HgCuNa$_2$Br$_6$ (P1) by r2SCAN+rVV10 => energy above hull 53 meV/atom, cohesive energy 2.56 eV/atom, density 4.69 g/cm³, formation energy with spin-orbit coupling -0.953 eV/atom
SnAg$_2$GeS$_4$ (Ama2) by r²SCAN => energy above hull 15 meV/atom, cohesive energy 3.42 eV/atom, density 4.84 g/cm³, formation energy with spin-orbit coupling -0.328 eV/atom
ZrHfO$_4$ (Cmmm) by r²SCAN => energy above hull 52 meV/atom, cohesive energy 7.62 eV/atom, density 7.26 g/cm³, formation energy with spin-orbit coupling -3.718 eV/atom
WRb$_2$I$_6$ (I4/m) by r2SCAN+U+rVV10 => energy above hull 3 meV/atom, density 5.13 g/cm³
C$_{12}$H$_{15}$Cl$_3$ (P$\bar{1}$) by r2SCAN+rVV10 => energy above hull 95 meV/atom, cohesive energy 4.54 eV/atom, density 1.53 g/cm³
C$_{13}$H$_{18}$Cl$_2$FeN$_4$O (P1) by r2SCAN+rVV10 => energy above hull 175 meV/atom, cohesive energy 4.63 eV/atom, density 1.59 g/cm³
In3Ta3O6(BO3)2 (P-62m) by r²SCAN => energy above hull 117 meV/atom, cohesive energy 6.31 eV/atom, density 6.84 g/cm³, formation energy with spin-orbit coupling -2.426 eV/atom
C$_6$H$_6$N$_{10}$O$_8$ (P$\bar{1}$) by r2SCAN+rVV10 => energy above hull 600 meV/atom, cohesive energy 4.48 eV/atom, density 1.98 g/cm³
Bi$_2$Ba$_3$Na$_3$As (P$\bar{6}$2m) by r2SCAN+rVV10 => energy above hull 21 meV/atom, cohesive energy 3.01 eV/atom, density 5.20 g/cm³, formation energy with spin-orbit coupling -0.977 eV/atom
GaZn$_2$AgSe$_4$ (I$\bar{4}$2m) by r²SCAN => energy above hull 9 meV/atom, cohesive energy 3.03 eV/atom, density 5.45 g/cm³
AgRb$_2$BrCl$_6$ (I4/mmm) by r2SCAN+rVV10 => energy above hull 74 meV/atom, cohesive energy 2.56 eV/atom, density 3.28 g/cm³
YLa$_3$Se$_6$ (P2$_1$/c) by r2SCAN+rVV10 => energy above hull 76 meV/atom, cohesive energy 5.58 eV/atom, density 5.51 g/cm³
PaHoBa$_2$O$_6$ (Fm$\bar{3}$m) by r²SCAN (remark: 4f levels left out) => energy above hull 0.0 meV/atom, density 7.53 g/cm³
PoI$_2$Br$_6$ (C2/c) by r2SCAN+rVV10 => energy above hull 33 meV/atom, cohesive energy 1.87 eV/atom, density 4.55 g/cm³, formation energy with spin-orbit coupling -0.242 eV/atom
Cs$_3$Sn$_2$S$_2$O$_8$Cl$_3$ (C2/m) by r²SCAN => energy above hull 46 meV/atom, cohesive energy 4.05 eV/atom, density 3.63 g/cm³, formation energy with spin-orbit coupling -1.766 eV/atom
TmTbK$_2$O$_4$ (P2/m) by r²SCAN (remark: 4f levels left out) => energy above hull 4 meV/atom, density 6.18 g/cm³
Mo3Se2S4 (P-6m2) by r2SCAN+rVV10 => energy above hull 20 meV/atom, cohesive energy 4.86 eV/atom, density 5.44 g/cm³
ZnH$_2$P$_2$O$_7$ (C2/c) by r²SCAN => energy above hull 0.0 meV/atom, cohesive energy 4.68 eV/atom, density 3.29 g/cm³
CaIrO3-type MgSiO$_3$ by r²SCAN => energy above hull 246 meV/atom, cohesive energy 5.80 eV/atom, density 4.10 g/cm³; vs observed: MgSiO3 (phase not stated): density = 3.192 g/cm³ (298 K, monoclinic crystals)
LiCa$_2$C$_3$H (P4/mbm) by r²SCAN => energy above hull 0.0 meV/atom, cohesive energy 4.80 eV/atom, density 2.38 g/cm³
CdMgCs$_2$P$_2$ (P$\bar{4}$m2) by r2SCAN+rVV10 => energy above hull 0.0 meV/atom, cohesive energy 2.62 eV/atom, density 4.49 g/cm³
TiAg$_2$K$_2$S$_4$ (C222) by r2SCAN+rVV10 => energy above hull 0.0 meV/atom, cohesive energy 3.95 eV/atom, density 3.53 g/cm³
Ba2Ir3SbO12 (C2) by r²SCAN => energy above hull 72 meV/atom, cohesive energy 4.97 eV/atom, density 7.59 g/cm³, formation energy with spin-orbit coupling -1.537 eV/atom
DyPm$_2$K$_3$S$_6$ (C2/m) by r2SCAN+rVV10 (remark: 4f levels left out) => energy above hull 2 meV/atom, density 3.98 g/cm³
PaInGe$_2$O$_8$ (I$\bar{4}$m2) by r²SCAN => energy above hull 47 meV/atom, cohesive energy 5.65 eV/atom, density 6.73 g/cm³, formation energy with spin-orbit coupling -2.382 eV/atom
C$_{19}$H$_{14}$N$_2$O$_2$ (P$\bar{1}$) by r2SCAN+rVV10 => energy above hull 234 meV/atom, cohesive energy 5.31 eV/atom, density 1.37 g/cm³
RbTiCl4 (C2/c) by r2SCAN+U+rVV10 => energy above hull 59 meV/atom, density 2.56 g/cm³
Rb2EuCdBi2 (P-4m2) by r2SCAN+rVV10 => energy above hull 0.0 meV/atom, cohesive energy 2.42 eV/atom, density 6.05 g/cm³, formation energy with spin-orbit coupling -0.671 eV/atom
NpTl$_2$I$_2$Cl$_4$ (C2/m) by r2SCAN+rVV10 => energy above hull 63 meV/atom, cohesive energy 3.48 eV/atom, density 5.73 g/cm³, formation energy with spin-orbit coupling -1.482 eV/atom
GaInTl$_2$Se$_4$ (I$\bar{4}$) by r2SCAN+rVV10 => energy above hull 64 meV/atom, cohesive energy 3.25 eV/atom, density 6.50 g/cm³, formation energy with spin-orbit coupling -0.568 eV/atom
FeSrSi$_4$O$_{10}$ (P4/ncc) by r2SCAN+U => energy above hull 1 meV/atom, density 3.17 g/cm³
CrGeON (Pmc2$_1$) by r²SCAN => energy above hull 569 meV/atom, cohesive energy 4.39 eV/atom, density 4.73 g/cm³